Calculated properties

Calculations on a 4H-SiC channel with an In2O3 dielectric with DFT (r2SCAN) (remark: a learned potential made the glass) yield an insulator density of 6.756 g/cm³ and an insulator's optical permittivity of 4.664.
Calculations on a SiGe3 channel with a Ba0.6Y0.4O1.2 dielectric with DFT (r2SCAN) (remark: a learned potential made the glass; this method failed its lab check) yield an insulator density of 4.873 g/cm³ and an insulator's optical permittivity of 3.499.
With DFT (r2SCAN), we obtain for a 4H-SiC channel with a Hf0.8Ba0.2O1.8 dielectric (remark: a learned potential made the glass) an insulator density of 7.847 g/cm³ and an insulator's optical permittivity of 3.742.
With DFT (r2SCAN), we obtain for a 4H-SiC channel with an Y0.8Ba0.2O1.4 dielectric (remark: a learned potential made the glass) an insulator density of 4.859 g/cm³ and an insulator's optical permittivity of 3.607.
Calculations on amorphous Mg0.6Ta0.4O1.6 on 4H-SiC with DFT (r2SCAN) (remark: a learned potential made the glass) yield an insulator density of 5.632 g/cm³ and an insulator's optical permittivity of 3.326.
Calculations on an In2AsP channel with a HfO2 dielectric with DFT (r2SCAN) (remark: a learned potential made the glass; this method failed its lab check) yield an insulator density of 8.912 g/cm³ and an insulator's optical permittivity of 4.128.
Calculations on a GaN channel with a Hf2Y2O7 dielectric with DFT (r2SCAN) (remark: a learned potential made the glass) yield an insulator density of 7.044 g/cm³ and an insulator's optical permittivity of 3.930.